DFT results

1. LaYPS (space group R3m), (11-20) surface, 10.1 Å film: r²SCAN+D3(BJ)+SOC density of states within about 0.2 eV of the Fermi level 0.383 states/eV per atom
2. monoclinic Ti2CdI4 (space group C2/m, no. 12): SOGGA lowest optical phonon at the zone centre (negative if imaginary) 17.66 cm⁻¹
3. monoclinic Pd2Au4In3 (space group C2/c, no. 15): DFT (r2SCAN) volume 18 Å³ per atom
4. Ca2CmSbO6 (space group Pc): DFT (r2SCAN) electrons per atom (filled shells, Cm 6d) 1.2, band centre from the valence band top (filled shells, Cm 6d) -2.76 eV, electrons per atom (filled shells, Cm 5f) 7.1, band centre from the valence band top (filled shells, Cm 5f) -0.78 eV, electrons per atom (filled shells, Sb 5s) 0.7, band centre from the valence band top (filled shells, Sb 5s) -7.64 eV
5. triclinic Pd7CuAu4 (space group P-1, no. 2): DFT (r2SCAN) resistivity times mean free path along worst axis 17.0 ×10⁻¹⁶ Ω m², spin polarisation of current 20 %
6. trigonal Mg3Cd2HgS6 (space group P3m1, no. 156): DFT (r2SCAN) mean electron mass 0.22 electron masses
7. Ge10Sb28Se52S10 glass (at.%): r²SCAN+rVV10 (remark: a learned potential made the glass) harmonic heat capacity (500 K) 0.286 J/(g K), harmonic heat capacity (600 K) 0.287 J/(g K)
8. Ca3Y2ScSe6 (space group C2/m): DFT (r2SCAN) unscreened plasma energy of free electrons 3.92 eV, least unscreened plasma energy over polarisations 3.17 eV, lowest plasmon 1.92 eV, width of clear window above plasmon 1.45 eV, sunlight absorbed by an opaque piece 57 %, daylight through a 10 nm film 86 %